First-principles data

trigonal LiAsTeO6(0001) surface [P-31c] | HSE06, as a correction to r²SCAN+rVV10 | surface ionisation energy by HSE06: 8.76 eV
tetragonal CdBeTe2(110) surface [I-42d] | HSE06, as a correction to r²SCAN+rVV10 | surface ionisation energy by HSE06: 5.64 eV | surface electron affinity by HSE06 at the most stable face: 3.00 eV
cubic tetracalcium trialuminate(110) surface [I-43m] | HSE06, as a correction to r²SCAN (remark: a learned potential puts a cut that couldn't be used 1.15 J/m² lower) | surface ionisation energy by HSE06: 7.93 eV | surface electron affinity by HSE06: 2.37 eV
Lu2Ge2O7 [C2/m], (110) surface | HSE06, as a correction to r²SCAN | surface ionisation energy by HSE06: 8.31 eV | surface electron affinity by HSE06: 2.56 eV
monoclinic ordered Ga0.25Al0.75N(001) surface [Pm] | HSE06, as a correction to r²SCAN+rVV10 | surface ionisation energy by HSE06: 6.72 eV | surface electron affinity by HSE06 at the most stable face: 1.57 eV
monoclinic ordered Ge0.05Si0.95C(010) surface [Pm] | HSE06, as a correction to r²SCAN+rVV10 | surface ionisation energy by HSE06: 6.17 eV | surface electron affinity by HSE06: 3.11 eV
monoclinic ScSbO4(11-1) surface [P21/c] | HSE06, as a correction to r²SCAN+rVV10 | surface ionisation energy by HSE06: 8.82 eV | surface electron affinity by HSE06: 4.68 eV